{"formula": "Ir3Ni3GeSi2", "sg": "P-6", "xc": "PET-OMat-S (machine-learned potential)", "cell volume [Å³]": 114.8, "number of formula units Z": 1}
{"formula": "HfCs2Te3", "sg": "Cmcm, orthorhombic", "xc": "DFT (PBE)", "cell volume V (24 atoms) [Å³]": 1118}
{"formula": "MoSeTe", "sg": "P-6m2, hexagonal", "xc": "DFT-LDA", "unit cell volume [Å³]": 131.6, "number of formula units Z": 2}
{"formula": "omega-phase titanium", "xc": "DFT (PBE)", "unit cell volume [Å³]": 51.44, "number of atoms in the cell": 3}
{"formula": "IrICl2", "sg": "C2/m, monoclinic", "xc": "r2SCAN+rVV10", "unit cell volume (16 atoms) [Å³]": 411.0}
{"formula": "ordered Ga0.2Al0.8N", "sg": "I-4, tetragonal", "xc": "PET-MAD-S 1.6+D3(BJ) (machine-learned potential)", "volume of the unit cell (20 atoms) [Å³]": 210.5}
{"formula": "Zr2CrHf2Mn", "sg": "Cmcm", "xc": "PET-OMat-S (machine-learned potential)", "conventional cell volume (24 atoms) [Å³]": 450.0}
{"formula": "TiPb2KBr8", "sg": "P-1, triclinic", "xc": "r2SCAN+U+rVV10", "unit cell volume [Å³]": 374.0, "number of formula units Z": 1}
{"formula": "Hg3Pb3Se5Te", "sg": "P3m1, trigonal", "xc": "DFT-LDA", "unit cell volume (12 atoms) [Å³]": 397.9, "volume per atom [Å³]": 33.16}
{"formula": "Nb2PbC", "sg": "P63/mmc", "xc": "OFR2", "cell volume V [Å³]": 130.3, "number of atoms in the cell": 8}
{"formula": "Ir4YSr", "sg": "F-43m, cubic", "xc": "DFT (PBEsol)", "conventional cell volume (24 atoms) [Å³]": 432.6, "volume per atom [Å³]": 18.02}
{"formula": "Al2Hf", "sg": "P6/mmm, hexagonal", "xc": "LAK", "unit cell volume [Å³]": 53.12, "number of atoms in the cell": 3}
{"formula": "Y2Ba2TeSe3H2", "sg": "Fmmm, orthorhombic", "xc": "DFT (PBEsol)", "unit cell volume [Å³]": 1070, "number of atoms in the cell": 40}
{"formula": "Ni4Y2SbAs3", "sg": "P-4m2, tetragonal", "xc": "r2SCAN meta-GGA", "unit cell volume (10 atoms) [Å³]": 167.2}
{"formula": "Zn3TeO2", "sg": "Cmc2_1, orthorhombic", "xc": "PET-MAD-S 1.6 (machine-learned potential)", "cell volume V [Å³]": 378.5, "number of formula units Z": 4}
{"formula": "lanthanum metaborate (LaB3O6)", "sg": "P2_1, monoclinic", "xc": "HSE06 hybrid DFT", "unit-cell volume [Å³]": 177.0, "number of atoms in the cell": 20, "volume per atom [Å³]": 8.850}